Sr2Au (Pnma) by r2SCAN -> mean net atomic charge of Sr from Bader analysis 1.18 e, mean net atomic charge of Au from Bader analysis -2.36 e